Compound & Symmetry & Theory & Result \\
\hline
C6H3Cl3O & P21/c & r2SCAN+rVV10 & V_zz at the O nucleus 15.5 ×10²¹ V/m²; asymmetry parameter η of the O EFG tensor 0.77; magnitude of the O quadrupole coupling constant 9.59 MHz; highest O NQR frequency 2.64 MHz \\
CsPbBeCl5 & C2/c & r2SCAN+rVV10 & V_zz at the Cs nucleus -8.94 ×10²¹ V/m²; asymmetry parameter η of the Cs EFG tensor 0.75; magnitude of the Cs quadrupole coupling constant 0.741 MHz; highest Cs NQR frequency 0.149 MHz; V_zz at the Pb nucleus -27.0 ×10²¹ V/m²; asymmetry parameter η of the Pb EFG tensor 0.42 \\
MgTiIr2 & P4/mmm, No. 123 & r²SCAN & V_zz at the Mg nucleus -0.03 ×10²¹ V/m²; V_zz at the Ti nucleus 0.72 ×10²¹ V/m²; asymmetry parameter η of the Ti EFG tensor 0.00; magnitude of the Ti quadrupole coupling constant 4.29 MHz; highest Ti NQR frequency 0.919 MHz \\
MnRhGa2 & P4/mmm, No. 123 & r²SCAN & V_zz at the Ga nucleus -2.36 ×10²¹ V/m²; asymmetry parameter η of the Ga EFG tensor 0.00; magnitude of the Ga quadrupole coupling constant 9.76 MHz; highest Ga NQR frequency 4.88 MHz \\